Calculations on AgMg2AlSe4 [I-42m] with r2SCAN+rVV10 yield a volume of the unit cell (Z = 2) of 402.4 Å³ and a volume per atom of 25.15 Å³.

With r2SCAN+rVV10, we obtain for PrAlO3 [R-3c] a volume of the unit cell (hexagonal axes) of 319.5 Å³ and a number of atoms in the cell of 30.